- Zr5CN4 (P-6m2): SCAN calculated energy band gap 0.00 eV
- HfAsS (Immm): r²SCAN bulk modulus 113 GPa
- magnesium mercury zinc telluride Mg₂HgZnTe₄ (Pmm2, No. 25): PET-OMAD-S (machine-learned potential) formation energy per atom -0.53 eV per atom
- Sr₂SiO₄ (I4/mmm, No. 139): GGA-PBEsol V/N 11.9 Å³/atom